First-principles data

compound & symmetry & method & remark & result \\
\hline
MgOs$_{2}$O$_{6}$ & P4$_{2}$/mnm, #136 & r2SCAN meta-GGA & - & energy of formation -1.6 eV per atom \\
amorphous germanium-tellurium-selenium-sulfur (32 at.% Ge, 24 at.% Te, 25 at.% Se and 19 at.% S) & - & r²SCAN+rVV10 & a learned potential made the glass & density 4.29 g/cm³ \\
Fe2TeSe3 & Pm & r2SCAN meta-GGA & - & shear modulus 34.5 GPa; Young's modulus 86.1 GPa; Poisson ratio 0.25; density 6.27 g/cm³; hydrostatic bulk modulus 54.2 GPa; universal anisotropy index 0.30 \\
Sc$_{3}$HfRh$_{2}$ & Pmc2$_{1}$, #26 & r2SCAN meta-GGA & - & reflectance (450 nm) 47 %; reflectance (550 nm) 48 %; reflectance (633 nm) 50 %; reflectance (650 nm) 51 % \\